Calculated properties

bismuth oxyselenide (I4/mmm, no. 139), (001) plane strained biaxially by +2.25%, remaining dimensions unchanged / HSE06@PBE / computed E_g^dir 1.905 eV
ordered Mg₀.₄Zn₀.₆O (R3m, no. 160) / SCAN / computed E_g^dir 1.660 eV [experimental value: Mg0.4Zn0.6O (alloy, wurtzite, P63mc): optical gap = 4.35 eV (film, 298 K, direct-gap plot, excitonic edge, barrier layer, optical transmittance)]